Calculations on 6H-Ba3FeIr2O9 with r²SCAN yield a magnetization of 0.46 T and a Fermi-level spin polarization of -100 %.
Calculations on Co2Ta [I4/mmm, no. 139] with LAK (remark: doubtful: it includes the strain energy of another functional's geometry) yield a formation energy per atom of -0.1 eV atom⁻¹.
Calculations on Br3H4NSn [R3, no. 146] with r2SCAN+rVV10 yield an E_hull of 33 meV per atom, a cohesive energy of the solid of 3.09 eV atom⁻¹, a calculated density of 3.17 g/cm3 and a DFT+SOC formation energy of -0.640 eV atom⁻¹.
Calculations on Cr4OF11 [P1] with r2SCAN+U yield a bulk/shear modulus ratio of 0.99, a longitudinal elastic wave velocity (vl) of 5.49 km s⁻¹, a shear wave velocity of 3.60 km s⁻¹, a Debye velocity of 3.94 km s⁻¹, a T_Debye of 521 K and a minimal lattice thermal conductivity (k_min) of 1.4 W/m·K.
With r²SCAN, we obtain for interstitial Pt diffusion in SeZn [F-43m, no. 216] (zinc-blende, neutral) a three-dimensional migration energy of 0.66 eV.
With r²SCAN, we obtain for AgS8Y5 [I-4, no. 82] a second-order elastic constant C16 of -14.9 GPa.
Calculations on the Ge_Ti defect in amorphous SrTiO3 (site-to-site average) with HSE (remark: this method missed its lab check; a learned potential made the glass; only 3 of 6 sites gave a value) yield a vertical charge transition level above the VBM, charge +1 to 0 of 2.67 eV and a vertical CTL (+1 → 0) depth from the CBM of 2.15 eV.
Calculations on Ba2Ca12Ga7 [P-6] with r²SCAN yield a mean atoms-in-molecules (AIM) basin volume for Ba of 34.8 Å^3, a mean atoms-in-molecules (AIM) basin volume for Ca of 18.0 Å^3 and a mean atoms-in-molecules (AIM) basin volume for Ga of 55.5 Å^3.
Calculations on Pd2Si4Sr3 [C2/m, no. 12] with r²SCAN yield an unscreened free-electron (Drude) plasma energy of 3.75 eV, a lowest of the three principal unscreened plasma energies of 1.01 eV, a lowest plasmon frequency of 12.92 eV, a plasmonic figure of merit −ε′/ε″ at 633 nm of 0.04 and a solar absorptance of an opaque sample of 51 %.
Calculations on Ba4IP2 [R-3m, no. 166] with r2SCAN+rVV10 yield a cohesive energy of the solid of 3.91 eV atom⁻¹, a calculated density of 3.93 g/cm3 and a DFT+SOC formation energy of -1.410 eV atom⁻¹.
Calculations on F5KW [C2/c, no. 15] with r2SCAN+U yield an average Bader charge of K of 0.92 e, an average Bader charge of W of 2.76 e and an average Bader charge of F of -0.74 e.
With r²SCAN, we obtain for ordered Hf0.5Ti0.5Si [P2_1/m, no. 11] a CIE L* of 75, a CIE a* of 1, a b* value of 3 and a CIELAB chroma C* of 3.
Calculations on the crystalline Pt3Ta/HfO2 interface, interfacial oxygen 4.5 nm⁻² with r2SCAN with HSE06 band edges (remark: a learned potential made the glass; doubtful) yield a Schottky barrier to the valence band of 2.495 eV.
With r²SCAN, we obtain for Ti2NbPtN [P4/mmm] a formation energy per atom of -1.1 eV atom⁻¹.
Calculations on Cl6Rb3V [C2/c, no. 15] with HSE yield a computed minimum direct band gap of 3.05 eV.
With r2SCAN and r2SCAN+rVV10, we obtain for ordered WSe0.5S1.5 [Pm, no. 6] (remark: signs depend on the cell's orientation) a r33 Pockels coefficient of -0.83 pm/V, a r21 Pockels coefficient of 0.54 pm/V, a r62 Pockels coefficient of 0.54 pm/V, a r11 Pockels coefficient of -0.50 pm/V, a r42 Pockels coefficient of 0.06 pm/V and a r51 Pockels coefficient of 0.05 pm/V.
With M06-SX, we obtain for C7H7ClO4 [P-1, no. 2] (at p = 2 GPa) a computed band gap Eg of 3.8 eV.
Calculations on H4O5RbSb [P-1, no. 2] with r²SCAN yield an E_hull of 0.0 meV per atom, a cohesive energy of the solid of 3.84 eV atom⁻¹, a calculated density of 3.81 g/cm3 and a DFT+SOC formation energy of -1.397 eV atom⁻¹.
With r2SCAN+U, we obtain for As2BaCo2O8 [R-3, no. 148] a centroid of the Ba-projected phonon DOS of 76 cm-1, a centroid of the Co-projected phonon DOS of 212 cm-1, a centroid of the As-projected phonon DOS of 329 cm-1 and a centroid of the O-projected phonon DOS of 452 cm-1.
Calculations on the (13-1) surface of Cu3Zn2TaO6 [C2/m] with r²SCAN yield a surface energy γ of 0.7 J/m^2.
Calculations on interstitial Cu in amorphous Hf2Si2O5N2 (mean over sites) with r²SCAN (remark: the same calculation in HSE06 failed its lab check in oxides; a learned potential made the glass) yield a triple donor level (2+/3+) above Ev of -0.05 eV, a double donor level (1+/2+) above Ev of 0.38 eV, a donor level (0/1+) above Ev of 2.69 eV, an acceptor level (1-/0) above Ev of 2.44 eV, a transition level (1+/3+) above Ev of 0.17 eV and a transition level (1-/1+) above Ev of 2.57 eV.
Calculations on a trigonal PtS2(0001)/rhombohedral InF3(0001) junction with r2SCAN+rVV10 yield an ideal work of separation (W_sep) of 0.14 J/m^2, a shortest nearest-neighbour distance across the interface of 2.84 Å and a dipole-induced potential shift at the interface of -0.21 eV.
Calculations on LiMnO4 [Cmcm, no. 63] with r²SCAN yield a mean atoms-in-molecules (AIM) basin volume for Li of 3.1 Å^3, a mean atoms-in-molecules (AIM) basin volume for Mn of 7.0 Å^3 and a mean atoms-in-molecules (AIM) basin volume for O of 15.3 Å^3.
Calculations on Al2Cl8In [C2/m, no. 12] with r2SCAN+rVV10 yield a formation energy per atom of -1.6 eV atom⁻¹.
With r2SCAN+SOC, we obtain for Fe6GeIr [P4/mmm, no. 123] a spin part of the magnetisation of 2.03 T.
With r²SCAN, we obtain for Hf on Zr's site in amorphous Zr2Al2O7 (mean over sites, Fermi level at the valence band's top, against hcp Hf and ω-Zr) (remark: the same calculation in HSE06 failed its lab check; a learned potential made the glass) a defect formation energy E_f in the +1 charge state of -0.31 eV, a defect formation energy E_f in the 0 charge state of -0.14 eV and a defect formation energy E_f in the -1 charge state of 3.75 eV.
With r2SCAN+rVV10, we obtain for a 2D sheet of ordered GeS0.25Se0.75 [Cmc2_1, no. 36] (thickness of 2 layers) an energy of cleavage of 0.5 J/m^2.
With PBE0, we obtain for Li on Zn's site next to Sn on In's site in InGaZnO4 [P2/m] (an ordered alloy) a double donor level (1+/2+) above Ev of 0.48 eV and a donor level (0/1+) above Ev of 0.58 eV.
With r2SCAN+rVV10, we obtain for Ca6NiSb2 [P-62m, no. 189] a computed band gap Eg of 0.1 eV.
With HSE, we obtain for GePtSe [P2_13, no. 198] a computed band gap Eg of 1.1 eV.
Calculations on Na2Nb4O11 [R-3c, no. 167] with r²SCAN yield a formation energy per atom of -2.8 eV atom⁻¹.
With MEAM (force field), we obtain for Ni4Pt3 [R3m, no. 160] a V/N of 13 Å3/atom.